Simulation summary

crystal & space group & theory & result \\
\hline
Rh2PtSn2 & Cmc21 & r2SCAN meta-GGA & E_above_hull 70 meV atom⁻¹; cohesive energy per atom 5.01 eV/atom; DOS(EF) 0.42 per eV per atom; unrenormalized Sommerfeld coefficient γ0 4.95 mJ/(mol K²); crystal density 12.45 g cm⁻³; formation energy E_f calculated with spin–orbit coupling (SOC) -0.379 eV/atom \\
V2FePt9 & P4/mmm & r2SCAN meta-GGA & E_above_hull 0.0 meV atom⁻¹; cohesive energy per atom 5.88 eV/atom; DOS(EF) 0.71 per eV per atom; unrenormalized Sommerfeld coefficient γ0 20.2 mJ/(mol K²); crystal density 17.94 g cm⁻³; formation energy E_f calculated with spin–orbit coupling (SOC) -0.434 eV/atom \\
Ca2CoSn8 & P4/mmm & r2SCAN meta-GGA & E_above_hull 94 meV atom⁻¹; cohesive energy per atom 3.38 eV/atom; DOS(EF) 0.32 per eV per atom; unrenormalized Sommerfeld coefficient γ0 8.4 mJ/(mol K²); crystal density 6.70 g cm⁻³; formation energy E_f calculated with spin–orbit coupling (SOC) -0.203 eV/atom \\
MoPt2 & I4/mmm & r2SCAN meta-GGA & E_above_hull 38 meV atom⁻¹; cohesive energy per atom 6.01 eV/atom; DOS(EF) 0.65 per eV per atom; unrenormalized Sommerfeld coefficient γ0 4.59 mJ/(mol K²); crystal density 17.69 g cm⁻³; formation energy E_f calculated with spin–orbit coupling (SOC) -0.336 eV/atom \\
TiPdSb & P-62m & r2SCAN meta-GGA & E_above_hull 65 meV atom⁻¹; cohesive energy per atom 4.36 eV/atom; DOS(EF) 0.12 per eV per atom; unrenormalized Sommerfeld coefficient γ0 0.87 mJ/(mol K²); crystal density 8.27 g cm⁻³; formation energy E_f calculated with spin–orbit coupling (SOC) -0.575 eV/atom \\
ScHfNiRu & F-43m & r2SCAN meta-GGA & E_above_hull 72 meV atom⁻¹; cohesive energy per atom 5.93 eV/atom; DOS(EF) 0.67 per eV per atom; unrenormalized Sommerfeld coefficient γ0 6.32 mJ/(mol K²); crystal density 9.83 g cm⁻³; formation energy E_f calculated with spin–orbit coupling (SOC) -0.597 eV/atom \\
Zr3IrCu2Al3 & P-62m & r2SCAN meta-GGA & E_above_hull 4 meV atom⁻¹; cohesive energy per atom 5.42 eV/atom; DOS(EF) 0.73 per eV per atom; unrenormalized Sommerfeld coefficient γ0 15.57 mJ/(mol K²); crystal density 7.37 g cm⁻³; formation energy E_f calculated with spin–orbit coupling (SOC) -0.665 eV/atom \\
Sc6Ni2Ge & Immm & r2SCAN meta-GGA & E_above_hull 41 meV atom⁻¹; cohesive energy per atom 4.61 eV/atom; DOS(EF) 0.62 per eV per atom; unrenormalized Sommerfeld coefficient γ0 13.23 mJ/(mol K²); crystal density 4.34 g cm⁻³ \\